1. chalcopyrite MgSnP<sub>2</sub>: r²SCAN+rVV10 volume of the conventional unit cell (Z = 4) 396.8 Å³
2. AgInSe<sub>2</sub> in Pmn2<sub>1</sub>, No. 31: HISS conventional cell volume (8 atoms) 225.7 Å³
3. beta-Co<sub>2</sub>P<sub>2</sub>O<sub>7</sub>: optB88-vdW+U unit cell volume 240.5 Å³, number of formula units Z 2
4. orthorhombic KRb₃Ge₂I₈ in Amm2, orthorhombic: PET-MAD-S 1.6+D3(BJ) (machine-learned potential) conventional cell volume 1216 Å³, number of formula units Z 2, volume per atom 43.44 Å³
5. hexagonal LaBr<sub>3</sub>: PBE unit cell volume 258.4 Å³, number of formula units Z 2
6. Tc<sub>3</sub>N<sub>2</sub> in R-3m, No. 166: r2SCAN cell volume V (hexagonal axes) 157.5 Å³, number of atoms in the cell 15
7. Al<sub>3</sub>BAs<sub>4</sub> in Amm2, No. 38: r2SCAN unit cell volume (16 atoms) 329.1 Å³, volume per atom 20.57 Å³
8. BaCaBiF in P4/nmm, No. 129: PET-MAD-S 1.6 (machine-learned potential) cell volume 243.7 Å³, number of formula units Z 2